Calculated properties

## Ca3Rh2Ge7 [Cmmm]
r²SCAN results
real dielectric function ε1(633 nm): -6.4
imaginary relative permittivity (2nk) at 633 nm: 15

## ordered Sc0.125Ga0.875N [No. 8], gallium self-interstitial, in the growth environment that most promotes this defect
r²SCAN with HSE06 band edges results
remark: further charges may be stable
E_f(q = +2, EF = E_VBM): 1.55 eV
E_f(q = +1, EF = E_VBM): 3.75 eV

## La2TiO5(001) [Pnma]/lanthanum nitride (100) [Fm-3m] heterostructure
r²SCAN+rVV10 with HSE06 band edges results
VBO (La2TiO5 relative to LaN): -2.85 eV
CBO (La2TiO5 relative to LaN): 1.60 eV

## Ca2In9Ga [P4/mmm], (001) surface, ending in InGa over 2 In
r²SCAN results
workfunction: 4.1 eV

## lanthanum nickel platinum antimonide (La2NiPt3Sb4) [No. 115]
r²SCAN results
electronic DOS at the Fermi energy: 0.32 per eV per atom

## Li2Mg3Si2 [R3m]
AFQMC on cohesion (with the RPA's size correction) results
atomisation energy per atom calculated with AFQMC: 2.74 eV per atom
correlation fraction of the cohesive energy (E_coh^corr/E_coh): 43 %

## zirconia(001) [P42/nmc]/CaZnF4(001) [I41/a] heterostructure
r²SCAN+rVV10 with HSE06 band edges results
VBO (ZrO2 relative to CaZnF4): 1.72 eV
CBO (ZrO2 relative to CaZnF4): -0.42 eV

## cesium iron oxide (Cs9Fe2O8) [No. 15]
r²SCAN+U results
partial DOS of Fe 3d states at EF per eV and Fe atom: 1.05
partial DOS of O 2p states at EF per eV and O atom: 0.95

## Sr-Zn-Ga compound SrZn3Ga [No. 107]
r²SCAN+D3(BJ) results
density of states within about 0.2 eV of the Fermi energy: 0.420 states/eV per atom

## potassium zinc tin oxide (K2ZnSnO4) [No. 82]
HSE results
calculated Eg: 3.5 eV

## BaTeO3 [No. 11], fluorine dopant on an oxygen site, site 2e, (x, y, z) = (0.85, 0.25, 0.89), μ limit with the lowest defect E_form
r²SCAN with HSE06 band edges results
midgap formation energy: 0.53 eV

## magnesium indium sulfide (MgIn5S8) [No. 166]
r²SCAN results
bulk elastic modulus: 68 GPa

## Pa-Os-Rh compound Pa4OsRh3 [No. 25]
r²SCAN results
λ at the reflectance dip: 460 nm
reflectivity at the dip: 51 %

## neodymium platinum germanide (NdPt4Ge12) [No. 204]
r²SCAN results
ε2^inter(0.5 eV): 105
ε2^inter(0.75 eV): 71
ε2^inter(1 eV): 56
ε2^inter(1.25 eV): 26
ε2^inter(1.5 eV): 15
ε2^inter(2 eV): 16

## Sr-Ag-In-Sn compound Sr2Ag3InSn4 [No. 115]
r²SCAN results
λ at the reflectance dip: 650 nm
reflectivity at the dip: 50 %

## barium arsenide (BaAs3) [No. 12]
MS0 results
density of states within about 0.2 eV of the Fermi energy: 0.036 states/eV per atom